Calculated properties

compound, space group, case, functional, calculated energy band gap [eV]
Sc0.625Y0.375AlO3, "Pnma, orthorhombic", random solid solution, HSE06, 6.54